Simulation summary

AlCu (space group Cm, no. 8) by PET-OMAD-S (machine-learned potential) → cell volume (Z = 6) 157.3 Å³
CaPbHfTiO<sub>6</sub> (space group Pm, no. 6) by r2SCAN meta-GGA (remark: doubtful: the cell's symmetry or starting geometry may have kept it from a lower structure) → unit cell volume 131.4 Å³, number of atoms in the cell 10
TiHf<sub>2</sub>TaO<sub>8</sub> (space group C222, no. 21) by MACE-MPA-0 (machine-learned potential) (remark: not the ground state) → cell volume 322.0 Å³, number of formula units Z 2, volume per atom 13.42 Å³
KAuTe (space group F-43m) by optB88-vdW → volume of the unit cell (Z = 4) 367.6 Å³
ScAsS (space group Pnma, no. 62) by r²SCANh → cell volume (12 atoms) 236.2 Å³, volume per atom 19.68 Å³
MnPd<sub>2</sub>Ga (space group Fm-3m, no. 225) by PET-OMat-S (machine-learned potential) → volume of the unit cell (16 atoms) 238.0 Å³
Mg<sub>2</sub>PdAl (space group P4/mmm, no. 123) by EAM (force field) (remark: doubtful: it relaxed to a cell whose proportions differ from the given one's by over 8%) → cell volume V 74.01 Å³, number of formula units Z 1
PbGe (space group F-43m, no. 216) by DFT (PBEsol) → unit cell volume 251.1 Å³, number of formula units Z 4
WPt<sub>5</sub>Zn<sub>4</sub> (space group P4/mmm, no. 123) by r2SCAN meta-GGA → unit cell volume 143.9 Å³, number of formula units Z 1
GaCl<sub>2</sub>F (space group Immm, no. 71) by r²SCAN+rVV10 → conventional cell volume 151.6 Å³, number of atoms in the cell 8, volume per atom 18.95 Å³
TaHfSi2 (space group R-3m) by DFT (PBEsol) → volume of the conventional unit cell (hexagonal axes, 12 atoms) 210.2 Å³
TiGe2TaO6 (space group Fm-3m) by SevenNet-l3i5 (machine-learned potential) → unit cell volume 495.8 Å³, number of formula units Z 4
MgCd<sub>3</sub>F<sub>8</sub> (space group Immm, no. 71) by DFT-LDA → conventional cell volume (24 atoms) 330.9 Å³
Sr<sub>2</sub>Ca<sub>6</sub>Ru (space group Fm-3m, no. 225) by r2SCAN meta-GGA → unit-cell volume (36 atoms) 1498 Å³, volume per atom 41.61 Å³
ZrTi<sub>2</sub>Cl<sub>6</sub> (space group P-31m, no. 162) by r²SCAN+rVV10 → unit cell volume (9 atoms) 187.7 Å³, volume per atom 20.85 Å³
PdAg<sub>4</sub> (space group C2/m, no. 12) by r2SCAN meta-GGA → conventional cell volume 168.5 Å³, number of atoms in the cell 10, volume per atom 16.85 Å³